Calculated properties

According to HSE06+D3(BJ), HfPt2Se4Te2 in Cm (-1% biaxial strain in the (001) plane) has a calculated band gap of 0.40 eV.